DFT results

* Na2MnFeO4 (space group P2/m, #10): r²SCAN+U shifted to the HSE06 gap index of refraction at 589 nm for light polarized 29° from the c-axis 1.90, refractive index n along [010] at λ = 589 nm 2.11, n(589 nm) at 12° from the a axis 2.47
* Ba2LaPdO6 (space group Fm-3m, #225): DFT-r2SCAN V/N 15.7 Å³ per atom